{"formula": "CrK₂S₃", "sg": "C2/c", "xc": "r2SCAN+rVV10", "energy above hull [meV/atom]": 61, "cohesive energy [eV/atom]": 3.64, "density [g/cm³]": 2.52}
{"formula": "CmZnPO", "sg": "R3̄m", "xc": "r2SCAN", "electrons per atom (filled shells, Cm 6d)": 1.5, "band centre from the valence band top (filled shells, Cm 6d) [eV]": -4.42, "electrons per atom (filled shells, Cm 5f)": 7.1, "band centre from the valence band top (filled shells, Cm 5f) [eV]": -2.78, "electrons per atom (filled shells, Zn 3d)": 10, "band centre from the valence band top (filled shells, Zn 3d) [eV]": -7.31}
{"formula": "C₆H₃N₃O₉", "sg": "P2₁", "xc": "HSE06", "theoretical least direct gap [eV]": 3.38, "theoretical band gap with spin-orbit coupling [eV]": 3.32}
{"formula": "Ca3MgAg4", "sg": "P4/mmm", "xc": "r2SCAN", "mean interband ε2 from 800 to 2500 nm": 28}